Calculations on a Ge–H defect pair (Ge_Si–H_i) in beta-silicon nitride with DFT-HSE06 (remark: some electrons of Ge_Si–H_i(-3) may be the host's own; shallow levels aren't counted) yield a most negative thermodynamically stable charge state of -3 e. Calculations on AlB2-type scandium diboride (No. 191) (-1.5% uniaxial strain along [0001]) with DFT-HSE06 yield a lowest q = 0 optical phonon frequency ν_opt (minus sign if imaginary) of 439.3 cm⁻¹. With r2SCAN+U+rVV10, we obtain for AgCrF6 (P-1) an effective density of states at the valence band edge at 300 K of 3.1e+20 cm⁻³, an energy separation to the next valence band of the same spin of 0.18 eV and a separation of the valence-band edges of the two spin channels of 0.41 eV. Calculations on CaYAgSe3 (P21/m) with r2SCAN+rVV10 yield an Ag phonon band center of 96 cm⁻¹, a Ca phonon band center of 142 cm⁻¹, an Y phonon band center of 144 cm⁻¹ and a Se phonon band center of 135 cm⁻¹. With RPBE, we obtain for the (111) surface of fcc Ir (Fm-3m) (slab: large) an E_ads(H) from RPBE of -0.311 eV, a ΔE_CO* (RPBE) of -1.71 eV and a RPBE adsorption energy difference ΔE_H − ΔE_CO of 1.40 eV. With DFT-r2SCAN, we obtain for CaScAl2 (P4/mmm) a reflectivity for light of wavelength 450 nm of 60 %, a reflectivity for light of wavelength 550 nm of 58 %, a reflectivity for light of wavelength 633 nm of 56 % and a reflectivity for light of wavelength 650 nm of 56 %. With DFT-PBEsol, we obtain for MgHgIn2F10 (P-1) a formation energy from the elements of -2.43 eV/atom. Calculations on BaCu4TiO(PO4)4 (No. 90) with r2SCAN+U yield a B0 of 81 GPa. Calculations on K at the Hg position (site 2 of 2) in Hg2Mo2O7 (No. 2) (1 in 8) with rMS-RPBEl yield a total magnetization of the cell of 1 μB and a highest spin magnetic moment among all atomic sites of 0.363 μB. With EAM (force field), we obtain for Pt2Ag3 (No. 139) a lowest q = 0 optical phonon frequency ν_opt (minus sign if imaginary) of 55.58 cm⁻¹. Calculations on Co3Al2B2 (No. 65) with PET-OMat-S (machine-learned potential) yield a lowest q = 0 optical phonon frequency ν_opt (minus sign if imaginary) of 121.6 cm⁻¹. Calculations on H at an interstitial site in zinc cyanamide (ZnCN2) (No. 122) with DFT-HSE06 yield a (1-/1+) thermodynamic transition level above the valence band edge of 2.74 eV and a (1-/1+) thermodynamic transition level below the conduction band edge of 2.18 eV. Calculations on CuIn8(PF6)7F6(10-1) (No. 1) with DFT-r2SCAN (remark: may be polar) yield a surface formation energy of 0.22 J m⁻². Calculations on Sr2Pd3ZnGa4 (No. 115) with DFT-r2SCAN (remark: metallic, and in good metals electrons carry most of the heat) yield a ratio of bulk modulus to shear modulus of 3.89, a vl of 3.94 km s⁻¹, a transverse sound velocity of 1.73 km s⁻¹, a Debye velocity of 1.95 km s⁻¹, a θD of 214 K and an amorphous limit of the lattice thermal conductivity of 0.56 W/(m·K). Calculations on a cubic lead telluride (100)/tetragonal zirconium silicate (110) junction with r2SCAN+rVV10 with HSE06 band edges yield a valence band offset (PbTe relative to ZrSiO4) of 4.62 eV and a conduction band offset (PbTe relative to ZrSiO4) of -1.48 eV. With DFT-r2SCAN, we obtain for the (40-1) surface of Fe8Co2Ga (C2/m) a work function Φ of 3.98 eV. With DFT-r2SCAN, we obtain for D022-TiGa3(101) (No. 139) (Ga-terminated, with Ti beneath) a work function Φ of 4.41 eV. In the lab, In0.5Al0.5N (alloy, wurtzite, P63mc) shows an optical gap of 2.56 eV (film, sputtered on sapphire, degenerate n-type 10^20-10^21 cm-3, Burstein-Moss shifted). With DFT-PBEsol, we obtain for ordered In0.5Al0.5N (No. 29) (on the lattice of GaAlN2) a calculated minimum direct band gap of 2.221 eV. Calculations on TlAlSn2F8 (No. 2) with DFT-r2SCAN yield a Tl 6s orbital occupancy per atom of 1.9, a normalized first moment of the occupied Tl 6s projected density of states about the VBM of -2.96 eV, a Tl 6p orbital occupancy per atom of 0.4, a normalized first moment of the occupied Tl 6p projected density of states about the VBM of -3.68 eV, an Al 3p orbital occupancy per atom of 0.5 and a normalized first moment of the occupied Al 3p projected density of states about the VBM of -5.38 eV. Calculations on Pd9Cu2Au (P4/mmm) with DFT-r2SCAN yield a calculated band gap with SOC of 0.00 eV. Calculations on Ta substituting for Zr in ZrNb2CN2 (P-3m1) (1 in 4) with optB86b-vdW yield a DOS within ~0.4 eV of EF of 0.415 states/eV per atom. Calculations on Y2ZrN3 (I4/mmm) with DFT-r2SCAN yield a maximum ρλ over the transport axes of 17.9 ×10⁻¹⁶ Ω m². Calculations on BaCr2S3 (No. 63) with DFT-r2SCAN yield a Ba 5p orbital occupancy per atom of 6.0, a centroid of the occupied Ba 5p PDOS (EF = 0) of -13.69 eV, a Cr 3d orbital occupancy per atom of 5.0, a centroid of the occupied Cr 3d PDOS (EF = 0) of -2.33 eV, a S 3p orbital occupancy per atom of 4.9 and a centroid of the occupied S 3p PDOS (EF = 0) of -3.76 eV. With r2SCAN + spin-orbit coupling, we obtain for ordered Cs0.5Li0.5ZnH3 (No. 15) a valence-band spin splitting of 0.00 meV, a valence-band spin-splitting strength αv of 0.00 eV Å, a conduction band spin-splitting energy of 0.00 meV and a spin-splitting coefficient αCB of 0.00 eV Å.